rock salt LiH by HSE06 => theoretical smallest direct gap 3.988 eV